compound & space group & theory & unit cell volume (8 atoms) [Å³] \\
\hline
CeGdZn$_2$As$_2$O$_2$ & P4mm, no. 99 & r²SCAN & 144.4 \\